First-principles data

| formula | space group | method | first-step mass gain due to Mg uptake [%] |
|---|---|---|---|
| Li4Hg3Sb | I4/mmm | r2SCAN+rVV10 | 1.3 |